Simulation summary

[r2SCAN] Ba2PtPdSn4 (space group #38): cell volume = 442.6 Å³, number of formula units Z = 2
[PBE] Ba3Al2Si2 (space group #71): cell volume V = 441.1 Å³, number of formula units Z = 2
[PBE] InBPSb (space group #156): unit-cell volume = 89.06 Å³, number of atoms in the cell = 4
[BEEF-vdW] Ni3GeS2 (space group #194): unit cell volume (Z = 2) = 197.4 Å³
[MACE-MPA-0+D3(BJ) (machine-learned potential)] Cs3BO3 (space group P63/m): cell volume = 405.3 Å³, number of formula units Z = 2
[LDA] Au (space group Fm-3m) (remark: doubtful): unit-cell volume = 67.56 Å³, number of atoms in the cell = 4
[r2SCAN] Zn7Sn (space group #225): cell volume V = 516.4 Å³, number of atoms in the cell = 32, volume per atom = 16.14 Å³
[PET-MAD-S 1.6 (machine-learned potential)] BaScN3 (space group #221): cell volume V (Z = 1) = 78.17 Å³
[r2SCAN] BiScCl6 (space group #148): conventional cell volume (hexagonal axes) = 640.2 Å³, number of atoms in the cell = 24
[PBE] KNaMgTe2 (space group #12): cell volume V (20 atoms) = 707.8 Å³
[MACE-MPA-0 (machine-learned potential)] Cd3ZnS3Se (space group #6): cell volume = 204.3 Å³, number of atoms in the cell = 8, volume per atom = 25.54 Å³
[MACE-MPA-0+D3(BJ) (machine-learned potential)] HfZr2O6 (space group #139): unit cell volume = 199.4 Å³, number of formula units Z = 2